DFT results

r²SCAN+U run on potassium titanium fluoride K5Ti3F14 [P4/mnc] finished: unit cell volume (44 atoms) = 695.6 Å³
PET-OMat-S (machine-learned potential) run on ScGe2TaO8 [I-4m2] finished: conventional cell volume = 276.3 Å³, number of atoms in the cell = 24